1. Ba3Fe2O7 (I4/mmm, #139): r²SCAN+U ε_1 at 633 nm 3.1, optical dielectric constant (imaginary part, 633 nm) 3.1
2. Sr3Au2Zn3 (Cmcm, #63): DFT-r2SCAN ε_1 at 633 nm -10, optical dielectric constant (imaginary part, 633 nm) 8.7
3. AuGaTe2 (Ibam, #72): r²SCAN+rVV10 ε_1 at 633 nm 15, optical dielectric constant (imaginary part, 633 nm) 5.3
4. Ta4Ir5In (Pmmm, #47): DFT-r2SCAN ε_1 at 633 nm 11, optical dielectric constant (imaginary part, 633 nm) 19